First-principles data

MgBe3Te4 (space group P-43m) by HSE06 -> theoretical minimum direct band gap 2.85 eV
Pd2Si on CdSe(0001) by r²SCAN with HSE06 band edges (remark: this method failed a lab check: a barrier's change between two contacts on one III–V crystal; this method failed a lab check: a barrier's change between two nitrides or other such compounds on Si or Ge) -> n-type barrier height 0.129 eV, p-type barrier height 1.29 eV
manganese(II) metaphosphate (space group No. 15) by r²SCAN+U -> maximum phonon frequency 1364 cm-1, maximum longitudinal phonon frequency at the Gamma point 1352 cm-1, mean vibrational frequency 512 cm-1, Debye temperature from the mean phonon frequency 981 K, widest gap in the phonon density of states 110 cm-1, zero-point energy correction 95.1 meV/atom
Y₈Ge₃CTe₄ (space group No. 166) by r²SCAN+rVV10 -> shortest Y–C distance 2.66 angstrom, shortest Y–Ge distance 2.85 angstrom, shortest Y–Te distance 3.09 angstrom